{"compound": "Al3IrCa3Ge2", "space_group": "P-62m", "method": "DFT-r2SCAN", "electric field gradient Vzz at Ca [×10²¹ V/m²]": -0.45, "Ca quadrupolar coupling magnitude [MHz]": 0.444, "highest-frequency Ca NQR line [MHz]": 0.095, "electric field gradient Vzz at Al [×10²¹ V/m²]": -2.12, "asymmetry parameter of the electric field gradient at Al": 0.55}
{"compound": "Hf4FeS8", "space_group": "C2/m", "method": "DFT-r2SCAN", "Fe 3d partial density of states at the Fermi level per eV per Fe atom": 0.56, "Hf 5d partial density of states at the Fermi level per eV per Hf atom": 0.62, "S 3p partial density of states at the Fermi level per eV per S atom": 0.082}
{"compound": "Au4Mg3", "space_group": "I4/mmm", "method": "DFT-r2SCAN", "ε2^inter(0.5 eV)": 75, "ε2^inter(0.75 eV)": 54, "ε2^inter(1 eV)": 34, "ε2^inter(1.25 eV)": 27, "ε2^inter(1.5 eV)": 22, "ε2^inter(2 eV)": 11}
{"compound": "iron antimonate", "space_group": "I-4m2", "method": "r2SCAN+U", "oxygen 2p occupation number per atom": 5.1, "centroid of the occupied O 2p PDOS (E_VBM = 0) [eV]": -2.43}
{"compound": "CuIr5Mg6", "space_group": "Cmmm", "method": "DFT-r2SCAN", "Ir 5d partial density of states at the Fermi level per eV per Ir atom": 0.71, "Cu 3d partial density of states at the Fermi level per eV per Cu atom": 0.11}
{"compound": "ZnAu2", "space_group": "Immm", "method": "DFT-r2SCAN", "intensity reflection coefficient at 450 nm [%]": 63, "intensity reflection coefficient at 550 nm [%]": 78, "intensity reflection coefficient at 633 nm [%]": 82, "intensity reflection coefficient at 650 nm [%]": 83}
{"compound": "Mn2ZnS4", "space_group": "Fd-3m", "system": "V_Zn^0 center, Zn-rich regime", "method": "DFT-r2SCAN", "energy of formation [eV]": 2.10}
{"compound": "ThCoGe", "space_group": "P4/nmm", "system": "(001) surface, no spin", "method": "DFT-r2SCAN", "surface energy σ [J m-2]": 0.64}